Simulation summary

In2Se3-tet/ZrSeS vdW heterojunction by r2SCAN+rVV10 with HSE06 band edges (remark: this method failed a lab check: barrier for holes) -> valence band discontinuity ΔE_v (positive if higher in ZrSeS) -0.681 eV
Sc3HfIr12 (P4/mmm) by DFT (r2SCAN) -> CIE L* 83, redness (a*) -6, b* value 14, C*_ab 15
TiP-type hafnium phosphide by DFT (r2SCAN) -> mean atomic volume 18 Å³ per atom
SnSc₂MgO₆ (#146) by DFT (r2SCAN) -> square root of the per-axis mean-square displacement (MSD) of Mg at 298 K 0.073 Å, square root of the per-axis mean-square displacement (MSD) of Sc at 298 K 0.064 Å, square root of the per-axis mean-square displacement (MSD) of Sn at 298 K 0.057 Å, square root of the per-axis mean-square displacement (MSD) of O at 298 K 0.072 Å
PuAgRbSeS₂ (#11) by r2SCAN+rVV10 -> zz component of the Se electric-field-gradient tensor in its principal axis system -13.3 ×10²¹ V/m², asymmetry parameter of the electric field gradient at Se 0.28
ZnCdGe2P2As2 (C2), +1.5% shear strain between [010] and [100] by hybrid DFT (HSE06) -> electron effective mass 0.08 mₑ
Am₄Cu₄K₂S₉ (#12) by DFT (r2SCAN) -> magnetic moment 1.3 μ_B/atom
Ni₉EuSi₂ (#141) by DFT (r2SCAN) -> ΔE_f -0.4 eV/atom
potassium tetrachloropalladate (K₂PdCl₄) (#123), for T = 300 K by r2SCAN+rVV10 -> 50% quantile of the κ_L-weighted phonon frequency distribution for a 100 nm grain size 41 cm^-1, 90% quantile of the κ_L-weighted phonon frequency distribution for a 100 nm grain size 122 cm^-1
In0.5Ga0.5As0.5625Sb0.4375/InAs on InAs(110) by HSE06 + spin-orbit coupling -> conduction band discontinuity ΔE_c (positive if higher in InAs) -0.290 eV, valence band discontinuity ΔE_v (positive if higher in In₀.₅Ga₀.₅As₀.₅₆₂₅Sb₀.₄₃₇₅) 0.336 eV, calculated band gap of In₀.₅Ga₀.₅As₀.₅₆₂₅Sb₀.₄₃₇₅ 0.254 eV, calculated band gap of InAs 0.300 eV
BaB₄S₇ (#31), for T = 600 K by DFT (r2SCAN) -> force from third-order IFCs as % of that from second-order IFCs at classical thermal displacements 20, percent of heat-carrying phonon scattering due to four-phonon processes 10, 100 × κ_C/(κ_P + κ_C) 13
La3AlS6 (Cmc21), holes by HSE06 + spin-orbit coupling -> thermopower S with 1e+18 carriers/cm³ at 600 K 651 μV K⁻¹, thermopower S with 1e+19 carriers/cm³ at 600 K 453 μV K⁻¹, thermopower S with 1e+20 carriers/cm³ at 600 K 257 μV K⁻¹, thermopower S with 1e+21 carriers/cm³ at 600 K 81 μV K⁻¹
Hf₄BaS₈ (#166), (0001) surface, terminated by 4 S, with 4 Hf beneath by r2SCAN+rVV10 -> work function 5.0 eV
Tm3Y13O24 (P1) by DFT (r2SCAN) -> calculated density 5.76 g/cm³, energy above the lowest-energy combination of other phases 2 meV atom⁻¹
AlGaN₂(10-10)/ScCu interface by r2SCAN with HSE06 band edges (remark: this method failed its lab check) -> Schottky barrier Φ_n 1.11 eV, Schottky barrier Φ_p 3.08 eV
C₁₉H₁₅NO₂ (#2) by r2SCAN+rVV10 shifted to the HSE06 gap -> long-wavelength refractive index 1.86, electronic dielectric constant 3.44, RI at 589 nm 1.94, optical anisotropy Δn in the long-wavelength limit 0.247, birefringence at 589 nm 0.311, Abbe number 9.5